[RPBE] TaRhRu₂ (P4/mmm, No. 123): mean density of states in a window of roughly ±0.2 eV centred on E_F = 1.024 states/eV per atom, average Fermi velocity = 4.423 10⁵ m/s
[LAK] MoSb (P6̄m2, No. 187): mean density of states in a window of roughly ±0.2 eV centred on E_F = 0.419 states/eV per atom, average Fermi velocity = 5.693 10⁵ m/s
[DFT-PBE] A15 Nb₃Os (Pm3̄n, No. 223): mean density of states in a window of roughly ±0.2 eV centred on E_F = 0.658 states/eV per atom
[DFT-PBEsol] B2 osmium monosilicide (remark: doubtful): mean density of states in a window of roughly ±0.2 eV centred on E_F = 0.146 states/eV per atom
[DFT-PBE] TiTa₂C₃ (P3̄m1, No. 164): mean density of states in a window of roughly ±0.2 eV centred on E_F = 0.302 states/eV per atom
[DFT-PBEsol] beta1-PdZn: mean density of states in a window of roughly ±0.2 eV centred on E_F = 0.214 states/eV per atom, average Fermi velocity = 10.89 10⁵ m/s, polycrystalline shear modulus in the Voigt-Reuss-Hill approximation = 57.72 GPa, Young's modulus (Voigt–Reuss–Hill average) = 155.3 GPa, c11 = 246.8 GPa, c12 = 107.9 GPa
[DFT-r2SCAN] WTiN (R3m, No. 160), with the lattice vectors of WMoN: mean density of states in a window of roughly ±0.2 eV centred on E_F = 0.734 states/eV per atom, average Fermi velocity = 3.181 10⁵ m/s, unscreened plasma energy averaged over polarisation directions = 4.412 eV, basal-plane Drude plasma energy ħω_p = 4.083 eV, c-axis Drude plasma frequency = 5.004 eV, direction-averaged ρλ = 9.123 10⁻¹⁶ Ω m²
[DFT-PBEsol] titanium mononitride, +2% uniaxial strain parallel to [111]: mean density of states in a window of roughly ±0.2 eV centred on E_F = 0.410 states/eV per atom, average Fermi velocity = 7.182 10⁵ m/s, unscreened plasma energy averaged over polarisation directions = 7.826 eV, basal-plane Drude plasma energy ħω_p = 7.916 eV, c-axis Drude plasma frequency = 7.644 eV, direction-averaged ρλ = 5.999 10⁻¹⁶ Ω m² [measured: unstrained TiN (Fm-3m): plasma energy = 7 eV]
[DFT-PBE] Pb₂CrWTe₆, nanosheet (remark: doubtful): mean density of states in a window of roughly ±0.2 eV centred on E_F = 0.462 states/eV per atom, electron spin polarization in an energy window around E_F = 25.30 %
[DFT-PBE] MnFePtNi (Pmmm, No. 47), -1.5% uniaxial strain parallel to [100]: mean density of states in a window of roughly ±0.2 eV centred on E_F = 1.069 states/eV per atom, electron spin polarization in an energy window around E_F = -47.10 %, largest atomic spin magnetic moment = 3.372 μ_B, E(ε) − E(0) = 1.076 meV atom⁻¹, axial stress under uniaxial loading (tensile positive) = -1.784 GPa
[DFT-PBE] B₂S₂Te, nanosheet, 180°-twisted bilayer, S-on-S stacking: mean density of states in a window of roughly ±0.2 eV centred on E_F = 0.290 states/eV per atom
[DFT (LDA)] TiNb₂C₃ (P3̄m1, No. 164): mean density of states in a window of roughly ±0.2 eV centred on E_F = 0.335 states/eV per atom
[DFT-r2SCAN] Ti2InN (P63/mmc): mean density of states in a window of roughly ±0.2 eV centred on E_F = 0.540 states/eV per atom
[DFT-PBEsol] ZrTaAl₂ (P4/mmm, No. 123): mean density of states in a window of roughly ±0.2 eV centred on E_F = 0.557 states/eV per atom, polycrystalline shear modulus in the Voigt-Reuss-Hill approximation = 64.92 GPa, Young's modulus (Voigt–Reuss–Hill average) = 168.1 GPa, c11 = 251.2 GPa, c12 = 62.54 GPa, c13 = 103.9 GPa
[DFT-r2SCAN] bcc copper: mean density of states in a window of roughly ±0.2 eV centred on E_F = 0.295 states/eV per atom, average Fermi velocity = 11.28 10⁵ m/s, energy relative to fcc = 31.23 meV atom⁻¹
[DFT-r2SCAN] SrTl (Pm3̄m, No. 221): mean density of states in a window of roughly ±0.2 eV centred on E_F = 0.508 states/eV per atom, average Fermi velocity = 8.833 10⁵ m/s